Mg2PN3 (Cmc21) was studied in r²SCAN, where its static εr equals 9.
Within r²SCAN, amorphous Ta0.6Si0.4O2.3 on GaN (remark: a learned potential made the glass) is found to have a density of the dielectric of 5.04 g cm⁻³ and an optical permittivity of the dielectric of 3.12.
Within rev-vdW-DF2, a nanosheet of alpha-titanium(III) chloride (2-layer stack) is found to have a cleavage energy Ecl of 0.2 J/m².
La3RuAg (Pnma) was studied in r²SCAN, where its lanthanum 5d density of states at the Fermi energy per eV per lanthanum atom equals 0.91, its lanthanum 4f density of states at the Fermi energy per eV per lanthanum atom equals 0.084, its ruthenium 4d density of states at the Fermi energy per eV per ruthenium atom equals 0.20 and its silver 4d density of states at the Fermi energy per eV per silver atom equals 0.037.
Cs3CeAc3S8 (R-3m) was studied in r2SCAN+rVV10, where its calculated band gap equals 1.5 eV.
Se_Al in defect chalcopyrite HgAl2Se4 (2b site (0, 0, 0.5), under growth conditions most favorable to the defect) was studied in r2SCAN with HSE06 band edges (remark: further charges may be stable), where its energy of defect formation with the Fermi level at the gap centre equals 1.60 eV.
Within r²SCAN, LaBePuN3 (P-1) is found to have a convex hull distance ΔE_hull of 20 meV atom⁻¹, a cohesion energy of 5.62 eV/atom, a D_calc of 8.25 g cm⁻³ and an energy of formation including the spin-orbit interaction of -1.421 eV/atom.
Within r²SCAN, TiTaMn4 (F-43m) is found to have a D_calc of 9.14 g cm⁻³, a cohesion energy of 4.33 eV/atom and a total density of states (TDOS) at EF of 0.88 per eV per atom.
A neutral Ge-on-Sn antisite in Nb3Mo3SnGe (R3) (32-atom cell) was studied in r2SCAN+SOC, where its electronic DOS in a window of about ±0.4 eV centered on the Fermi energy equals 0.433 states/eV per atom.
CsCl-type ruthenium monosilicide was studied in r²SCAN, where its highest phonon energy ħω_max equals 60 meV.
Within r2SCAN+rVV10 shifted to the HSE06 gap, RbTiPo2 (C2/c) is found to have a calculated offset of the absorption onset above the band gap of 0.04 eV, a lowest photon energy with direct absorption coefficient α_dir ≥ 10 μm⁻¹ of 2.35 eV, a direct-transition absorption coefficient α(589 nm) of 3.8 per μm and a limiting efficiency of a 0.5-micrometre-thick solar cell based on the direct absorption spectrum of 27.8 %.
SrMgSe2 (R-3m) (absolute temperature 300 K) was studied in r2SCAN+rVV10, where its ω at 50% κph accumulation equals 77 cm^-1 and its ω at 90% κph accumulation equals 141 cm^-1.
Within GGA-PBEsol, Sr4BiTe2Br (I4/mmm) (remark: doubtful) is found to have a mean high-frequency relative permittivity of 7.217 and an orientationally averaged refractive index in the long-wavelength limit of 2.686.
Sr2Pd4InSb3 (P-4m2) was studied in r²SCAN, where its volume per atom equals 23 Å^3/atom.
Within r2SCAN and PBEsol+U, Y6NiSi2S14 (P3) is found to have a frequency of the strongest IR mode of 290 cm^-1, an intensity of the strongest infrared line of 1910 km/mol, a summed IR intensity ΣI_IR of 11644 km/mol and a highest polar LO phonon frequency of 576 cm^-1.
Within GGA-PBEsol, BaPtNiAl5 (Imm2) is found to have a B0 of 79 GPa.
LaPtAl4 (Cmcm) was studied in r²SCAN, where its shear modulus equals 59 GPa and its Young's modulus of elasticity equals 145 GPa.
Within r²SCAN, chalcopyrite copper aluminium diselenide is found to have an electron-phonon contribution to the band gap temperature coefficient at 300 K (fixed lattice) of -0.20 meV/K, a zero-point vibrational correction to the bandgap without lattice expansion of -54 meV and a fixed-lattice el-ph ΔEg(300 K) including ZPR of -90 meV.
Within LDA, a neutral C interstitial in ilmenite CdSnO3 (R-3) (40-atom cell, from the pure elements) (remark: doubtful: it includes the strain energy of another functional's geometry) is found to have a formation energy E_f of 5.0 eV.
Within r²SCAN, KY(NH2)4 (C2/c) (remark: has imaginary modes) is found to have a largest imaginary phonon frequency of -98 cm^-1 and a phonon cut-off frequency ν_max of 3505 cm^-1.
Within r2SCAN with hybrid band edges, amorphous Ti1O1.71N0.19 on InAs (remark: a learned potential made the glass; this method failed its lab check) is found to have a conduction-band offset ΔEc (barrier for electrons) of 1.742 eV and a valence-band offset ΔEv (barrier for holes) of 1.933 eV.
Within HSE, Mn_Al in α-aluminum oxide (R-3c) is found to have a ZPL (e⁻ capture at q = 0) of 4.28 eV, a lattice relaxation energy for electron capture by the 0 charge state of 1.72 eV, an average vibrational quantum for electron capture by a centre of charge 0 of 87 meV, a S (Huang–Rhys, lower bound) for e⁻ capture at q = 0 of 19.7, a classical electron capture barrier for charge state 0 of 0.95 eV and a luminescence band maximum for radiative capture of an electron by the defect with charge 0 of 2.56 eV.
SrYO(BO3) (Pnma) (absolute temperature 300 K) was studied in r²SCAN, where its third-order force as a percentage of the second-order force for classical thermal displacements equals 14, its four-phonon percentage of the total scattering rate of heat-carrying phonons equals 14 and its tunnelling contribution as a percentage of thermal conductivity equals 10.
Within r²SCAN, Ga2IrO5 (P2/m) is found to have an E_form of -1.6 eV/atom.